First-principles data

CoNi4Al5 (P4/mmm) by r2SCAN + SOC => magnetocrystalline energy -0.012 meV per magnetic atom, spin magnetisation 0.06 T
orthorhombic MoCr2Ir5 (Fmm2, #42) by r2SCAN + SOC => magnetocrystalline energy 0.12 meV per magnetic atom
monoclinic Ni2CoSe4 (Cm, #8) by r2SCAN + SOC => magnetocrystalline energy 0.19 meV per magnetic atom
orthorhombic NiPd2 (Pnma, #62) by r2SCAN + SOC => magnetocrystalline energy 0.083 meV per magnetic atom, magnetocrystalline anisotropy field μ₀H_A 1.8 T, κ (magnetic hardness) 1.39, theoretical (BH)_max 42 kJ/m³, spin magnetisation 0.46 T